First-principles data

- monoclinic BaCuF6Pd (space group C2, monoclinic): r²SCAN+U EFG V_zz (Ba) -6.35 ×10²¹ V/m², Ba quadrupolar asymmetry parameter η_Q 0.30, magnitude of e²qQ/h at the Ba site 36.3 MHz, highest pure quadrupole resonance frequency of barium 18.4 MHz, EFG V_zz (Cu) -25.9 ×10²¹ V/m², Cu quadrupolar asymmetry parameter η_Q 0.01
- trigonal BaCu2EuSb2 (space group P-3m1, trigonal): r²SCAN+rVV10 EFG V_zz (Sb) -8.67 ×10²¹ V/m², Sb quadrupolar asymmetry parameter η_Q 0.00, magnitude of e²qQ/h at the Sb site 114 MHz, highest pure quadrupole resonance frequency of antimony 34.2 MHz
- rhombohedral IrO12Y6 (space group R-3, rhombohedral): DFT (r2SCAN) EFG V_zz (Y) -13.1 ×10²¹ V/m², Y quadrupolar asymmetry parameter η_Q 0.36
- orthorhombic BaCeN6W2 (space group Amm2, orthorhombic): DFT (r2SCAN) EFG V_zz (Ba) 2.28 ×10²¹ V/m², Ba quadrupolar asymmetry parameter η_Q 0.92, magnitude of e²qQ/h at the Ba site 13.0 MHz, highest pure quadrupole resonance frequency of barium 7.35 MHz, EFG V_zz (W) 29.6 ×10²¹ V/m², W quadrupolar asymmetry parameter η_Q 0.08
- layered perovskite KLaO4Ti: DFT (r2SCAN) EFG V_zz (K) 1.44 ×10²¹ V/m², K quadrupolar asymmetry parameter η_Q 0.00, magnitude of e²qQ/h at the K site 2.10 MHz, highest pure quadrupole resonance frequency of potassium 1.05 MHz, EFG V_zz (La) -15.3 ×10²¹ V/m², La quadrupolar asymmetry parameter η_Q 0.00
- tetragonal La2NSnSr (space group P4/mmm, tetragonal): r²SCAN+rVV10 EFG V_zz (Sr) -12.1 ×10²¹ V/m², Sr quadrupolar asymmetry parameter η_Q 0.00, magnitude of e²qQ/h at the Sr site 89.2 MHz, highest pure quadrupole resonance frequency of strontium 14.9 MHz, EFG V_zz (La) -30.2 ×10²¹ V/m², La quadrupolar asymmetry parameter η_Q 0.00
- C12H14N2O4Zn (space group P-1): r²SCAN+rVV10 EFG V_zz (Zn) 6.13 ×10²¹ V/m², Zn quadrupolar asymmetry parameter η_Q 0.72, magnitude of e²qQ/h at the Zn site 18.1 MHz, highest pure quadrupole resonance frequency of zinc 5.01 MHz
- monoclinic B3Ca4GdO10 (space group Cm, monoclinic): DFT (r2SCAN) EFG V_zz (Gd) -18.0 ×10²¹ V/m², Gd quadrupolar asymmetry parameter η_Q 0.62, magnitude of e²qQ/h at the Gd site 553 MHz, highest pure quadrupole resonance frequency of gadolinium 293 MHz
- rhombohedral H10Ra4Sr (space group R-3m, rhombohedral): DFT (r2SCAN) EFG V_zz (Sr) -2.04 ×10²¹ V/m², Sr quadrupolar asymmetry parameter η_Q 0.00, magnitude of e²qQ/h at the Sr site 15.1 MHz, highest pure quadrupole resonance frequency of strontium 2.51 MHz
- rhombohedral F6RaTc (space group R-3m, rhombohedral): DFT (r2SCAN) EFG V_zz (F) 9.20 ×10²¹ V/m², F quadrupolar asymmetry parameter η_Q 0.36
- monoclinic Ba2Bi2In3 (space group C2/m, monoclinic): r²SCAN+rVV10 EFG V_zz (Ba) 1.89 ×10²¹ V/m², Ba quadrupolar asymmetry parameter η_Q 0.14, magnitude of e²qQ/h at the Ba site 10.8 MHz, highest pure quadrupole resonance frequency of barium 5.42 MHz, EFG V_zz (Bi) 48.9 ×10²¹ V/m², Bi quadrupolar asymmetry parameter η_Q 0.58
- Cu2PdF6 (space group C2/c): r²SCAN+U EFG V_zz (Cu) -19.3 ×10²¹ V/m², Cu quadrupolar asymmetry parameter η_Q 0.33, magnitude of e²qQ/h at the Cu site 103 MHz, highest pure quadrupole resonance frequency of copper 52.2 MHz
- hexagonal AuSmSn (space group P6_3mc, hexagonal): DFT (r2SCAN) EFG V_zz (Sn) 9.40 ×10²¹ V/m², Sn quadrupolar asymmetry parameter η_Q 0.00
- cubic BiSnTi6 (space group Pm-3, cubic): DFT (r2SCAN) EFG V_zz (Ti) 1.58 ×10²¹ V/m², Ti quadrupolar asymmetry parameter η_Q 0.74, magnitude of e²qQ/h at the Ti site 9.42 MHz, highest pure quadrupole resonance frequency of titanium 1.90 MHz, EFG V_zz (Sn) 0.00 ×10²¹ V/m², EFG V_zz (Bi) 0.00 ×10²¹ V/m²
- tetragonal As2MnRuSr (space group I-4m2, tetragonal): DFT (r2SCAN) EFG V_zz (As) -5.69 ×10²¹ V/m², As quadrupolar asymmetry parameter η_Q 0.21, magnitude of e²qQ/h at the As site 42.8 MHz, highest pure quadrupole resonance frequency of arsenic 21.5 MHz
- triclinic C10H20CdN10O10 (space group P-1, triclinic): r²SCAN+rVV10 EFG V_zz (Cd) 3.60 ×10²¹ V/m², Cd quadrupolar asymmetry parameter η_Q 0.47
- delafossite CuFeO2 (space group R-3m): r²SCAN+U EFG V_zz (Cu) -8.27 ×10²¹ V/m², Cu quadrupolar asymmetry parameter η_Q 0.01, magnitude of e²qQ/h at the Cu site 44.0 MHz, highest pure quadrupole resonance frequency of copper 22.0 MHz, EFG V_zz (Fe) 3.21 ×10²¹ V/m², Fe quadrupolar asymmetry parameter η_Q 0.01
- monoclinic Ra2S2SnTe2 (space group P2_1/m, monoclinic): r²SCAN+rVV10 EFG V_zz (Sn) -1.87 ×10²¹ V/m², Sn quadrupolar asymmetry parameter η_Q 0.68, EFG V_zz (S) 12.0 ×10²¹ V/m², S quadrupolar asymmetry parameter η_Q 0.09, magnitude of e²qQ/h at the S site 20.1 MHz, highest pure quadrupole resonance frequency of sulfur 10.1 MHz
- ximengite (BiO4P): DFT (r2SCAN) EFG V_zz (Bi) -15.9 ×10²¹ V/m², Bi quadrupolar asymmetry parameter η_Q 0.81, magnitude of e²qQ/h at the Bi site 162 MHz, highest pure quadrupole resonance frequency of bismuth 25.5 MHz, EFG V_zz (P) -1.03 ×10²¹ V/m², P quadrupolar asymmetry parameter η_Q 0.64
- tetragonal GaRu2Y5 (space group I4/mcm, tetragonal): DFT (r2SCAN) EFG V_zz (Ru) -6.30 ×10²¹ V/m², Ru quadrupolar asymmetry parameter η_Q 0.00, magnitude of e²qQ/h at the Ru site 70.1 MHz, highest pure quadrupole resonance frequency of ruthenium 21.0 MHz, EFG V_zz (Ga) -0.09 ×10²¹ V/m², Ga quadrupolar asymmetry parameter η_Q 0.00
- TbCuS2 (space group P21/c): DFT (r2SCAN) EFG V_zz (Cu) 1.29 ×10²¹ V/m², Cu quadrupolar asymmetry parameter η_Q 0.65, magnitude of e²qQ/h at the Cu site 6.87 MHz, highest pure quadrupole resonance frequency of copper 3.67 MHz
- rhombohedral Cu2InRhSc4 (space group R-3m, rhombohedral): DFT (r2SCAN) EFG V_zz (Rh) 4.01 ×10²¹ V/m², Rh quadrupolar asymmetry parameter η_Q 0.00, EFG V_zz (Cu) -0.30 ×10²¹ V/m², Cu quadrupolar asymmetry parameter η_Q 0.00, magnitude of e²qQ/h at the Cu site 1.59 MHz, highest pure quadrupole resonance frequency of copper 0.796 MHz
- orthorhombic Br6Cs2GaTi (space group Immm, orthorhombic): r²SCAN+U+rVV10 EFG V_zz (Cs) -0.64 ×10²¹ V/m², Cs quadrupolar asymmetry parameter η_Q 0.50, magnitude of e²qQ/h at the Cs site 0.053 MHz, highest pure quadrupole resonance frequency of cesium 0.011 MHz, EFG V_zz (Ga) -0.33 ×10²¹ V/m², Ga quadrupolar asymmetry parameter η_Q 0.05
- Sc2PoS2 (space group Immm): r²SCAN+rVV10 EFG V_zz (S) 0.37 ×10²¹ V/m², S quadrupolar asymmetry parameter η_Q 0.77, magnitude of e²qQ/h at the S site 0.613 MHz, highest pure quadrupole resonance frequency of sulfur 0.336 MHz